Formula  Symmetry  Theory  Remark  Result
CSi3  P-6m2, hexagonal  r2SCAN meta-GGA  -  cell volume (Z = 2) 118.5 Å³
PtTiSe4  C2/m, monoclinic  optB88-vdW  -  cell volume (24 atoms) 538.3 Å³
SnLi2N2  P-3m1, trigonal  MACE-MPA-0 (machine-learned potential)  -  cell volume 51.76 Å³; number of formula units Z 1
Ga2Zn3La3  Cmcm, orthorhombic  r2SCAN meta-GGA  -  cell volume (Z = 4) 759.0 Å³
RuNi  R-3m  optB86b-vdW  -  cell volume (hexagonal axes, Z = 3) 73.61 Å³; volume per atom 12.27 Å³
Ag3VO4  I-42m  r2SCAN+rVV10  -  cell volume 238.6 Å³; number of atoms in the cell 16
Nb2SrS6  P-31m, trigonal  HSE06 hybrid DFT  -  cell volume 223.1 Å³; number of formula units Z 1; volume per atom 24.79 Å³
In2Al2As3Bi  Pm, monoclinic  DFT (PBEsol)  -  cell volume (Z = 1) 220.3 Å³
ThOSe  P4/nmm  r2SCAN+rVV10  -  cell volume (6 atoms) 114.1 Å³
YHfB3Sb  P-6m2  r2SCAN meta-GGA  -  cell volume 182.2 Å³; number of formula units Z 2; volume per atom 15.18 Å³
AuAgOF2  Pnma, orthorhombic  DFT (PBE)  -  cell volume 331.8 Å³; number of atoms in the cell 20
CoCuNb2  P4/mmm, tetragonal  DFT (PBE)  -  cell volume (4 atoms) 58.62 Å³
Sn2GaIn9  Pmmm, orthorhombic  PET-OMAD-S (machine-learned potential)  doubtful: it relaxed to a cell whose proportions differ from the given one's by over 8%  cell volume 302.0 Å³; number of formula units Z 1
TiHfS2Se2  Pm, monoclinic  r2SCAN+D3(BJ)  -  cell volume 133.2 Å³; number of atoms in the cell 6
Hg4SiGe3Te4  P3m1, trigonal  PET-OMat-S (machine-learned potential)  -  cell volume (12 atoms) 355.1 Å³
Ni3GeS  Pmc2_1, orthorhombic  r2SCAN meta-GGA  -  cell volume (10 atoms) 134.9 Å³